Simulation summary

Crystal & Space group & Case & Theory & Remark & Calculated energy gap [eV] & observed \\
\hline
AlMoO4 & Cmmm & - & r²SCAN+U & - & 1.7 & - \\
InGaB$_{2}$N$_{4}$ & Amm2, No. 38 & +2.4% axial strain in the [010] direction & HSE06 & - & 3.1 & - \\
2H-WTe$_{2}$ & - & +1.6% isotropic strain within the (0001) plane & LDA & - & 0.6 & WTe2 (1T', 6-layer polytype): band gap = 0.06 eV (quantum spin Hall monolayer on bilayer graphene/6H-SiC, scanning tunneling spectroscopy) \\
Sc2TlP & R-3m & - & HSE06 & - & 0.0 & - \\
CaLaCuSe3 & Pnma & - & HSE06 & - & 1.7 & - \\
half-Heusler ZrRhSb & - & - & HSE06 & - & 1.5 & - \\
Ba$_{12}$Sr$_{3}$CaTi$_{16}$O$_{48}$ & I4mm, No. 107 & - & r²SCANh & - & 3.1 & - \\
ordered GeAs$_{0.5}$P$_{0.5}$ & Amm2, No. 38 & superlattice, 1/1 stacking & HSE06 & - & 0.0 & - \\
RuAg3Cl8 & R-3m & - & HSE06 & - & 0.1 & - \\
NaTaW3O12 & C2/c & - & HSE06 & - & 4.5 & - \\
Sn(BF$_{4}$)$_{2}$ & C2/m, No. 12 & - & HSE06 & - & 6.3 & - \\
MgLa$_{2}$NiIn & P4/mmm, No. 123 & shear strain of +4.5% between the [110] and [001] directions & HSE12s & - & 0.0 & - \\
ordered Mg$_{0.75}$Zn$_{0.25}$O & P4/mmm, No. 123 & - & GW (G0W0 from r²SCAN) & - & 5.4 & - \\
CuNi$_{2}$Te$_{4}$ & Fd$\bar{3}$m, No. 227 & - & HSE06 & - & 0.0 & - \\
Y$_{3}$ScCu$_{4}$ & P4/mmm, No. 123 & in the Y$_{3}$ScIr$_{4}$ lattice & HSE06 & - & 0.0 & - \\
NaHg & R$\bar{3}$m, No. 166 & - & PBEsol & doubtful: it relaxed to a cell whose proportions differ from the given one's by over 8% & 0.0 & - \\
Cd$_{3}$Zr$_{2}$O$_{7}$ & Cmc2$_{1}$, No. 36 & - & HSE06 & - & 3.6 & - \\
TiAu$_{2}$ & I4/mmm, No. 139 & -1.5% isotropic strain within the (110) plane & r2SCAN & - & 0.0 & - \\
NaTl$_{2}$InCl$_{4}$ & P2/m, No. 10 & - & HSE06 & - & 2.0 & - \\
Be$_{2}$TeO & P$\bar{4}$m2, No. 115 & - & rSCAN & - & 0.0 & - \\
ZrHTeBr & R3m & - & r²SCAN+rVV10 & - & 1.6 & - \\
B11 TiAu & P4/nmm & +3% biaxial strain in the (110) plane & r2SCAN & - & 0.0 & - \\
Bi$_{4}$MgSe$_{7}$ & P$\bar{3}$m1, No. 164 & - & r²SCAN+rVV10 & - & 0.8 & - \\
LaCo & P2$_{1}$/m, No. 11 & - & HSE06 & - & 0.0 & - \\